Calculated properties

According to r2SCAN+rVV10, U$_3$Pb$_2$S$_8$ [C2/m] has a net spin moment (with spin-orbit coupling) of 5.65 μB per formula unit.